DFT results

rhombohedral CdPb3Te4 in R-3m
functional: GFN1-xTB (tight binding)
V/N: 29.8 Å³/atom